Calculated properties

At the HSE level, CaInVCl6 (P312) shows a calculated least direct gap of 1.80 eV.